{"formula": "TiVGe4", "sg": "F222", "xc": "MACE-MPA-0 (machine-learned potential)", "volume of the unit cell [Å³]": 370.7, "number of formula units Z": 4}
{"formula": "Ti-V-Pd compound TiV5Pd3", "sg": "Fmm2, #42", "xc": "GGA-PBEsol", "volume of the unit cell [Å³]": 503.0, "number of atoms in the cell": 36}
{"formula": "gallium aluminum antimonide Ga2AlSb3", "sg": "I-4m2, #119", "xc": "PET-OMAD-S (machine-learned potential)", "unit cell volume [Å³]": 344.7, "number of atoms in the cell": 12, "volume per atom [Å³]": 28.72}
{"formula": "barium silver bismuth sulfide BaAgBiS3", "sg": "P21/m, #11", "xc": "HSE", "unit cell volume (Z = 2) [Å³]": 316.3}
{"formula": "Hf-Zr-Rh compound HfZr2Rh5", "sg": "Pbam, #55", "xc": "r²SCAN", "cell volume V [Å³]": 261.0, "number of formula units Z": 2, "volume per atom [Å³]": 16.31}
{"formula": "L10 MgIn", "xc": "TM", "cell volume V (2 atoms) [Å³]": 44.01}
{"formula": "Bi2Te2Se", "sg": "P-3m1, #164", "xc": "rev-vdW-DF2", "unit-cell volume [Å³]": 167.9, "number of formula units Z": 1, "volume per atom [Å³]": 33.58}
{"formula": "CsKMnF2Cl4", "sg": "I-4m2, #119", "xc": "rMS-RPBEl", "unit cell volume [Å³]": 555.8, "number of formula units Z": 2}
{"formula": "Al3P2As", "sg": "P3m1, #156", "xc": "GFN1-xTB (tight binding)", "cell volume V (6 atoms) [Å³]": 128.7, "volume per atom [Å³]": 21.46}
{"formula": "cubic Rb2S", "xc": "PET-OMat-S (machine-learned potential)", "unit cell volume [Å³]": 481.2, "number of formula units Z": 4}
{"formula": "Li3In2", "sg": "R-3m", "xc": "GGA-PBE", "volume of the conventional unit cell (hexagonal axes) [Å³]": 288.1, "number of formula units Z": 3}
{"formula": "Ga5P3Sb2", "sg": "R3m, #160", "xc": "GGA-PBEsol", "unit cell volume (hexagonal axes) [Å³]": 699.7, "number of formula units Z": 3}
{"formula": "Bi2O2Se", "sg": "C2/c, #15", "xc": "HSE", "unit cell volume [Å³]": 408.3, "number of formula units Z": 4, "volume per atom [Å³]": 20.42}
{"formula": "Hf2ZrS4Te2", "sg": "P3m1, #156", "xc": "SCAN+rVV10", "volume of the conventional unit cell (9 atoms) [Å³]": 224.2}
{"formula": "Li-Pt compound Li2Pt", "sg": "P63/mmc, #194", "xc": "MACE-MPA-0 (machine-learned potential)", "cell volume [Å³]": 82.16, "number of formula units Z": 2}
{"formula": "SrRhAgGe", "sg": "P4/nmm", "xc": "r²SCAN", "cell volume [Å³]": 182.9, "number of atoms in the cell": 8, "volume per atom [Å³]": 22.86}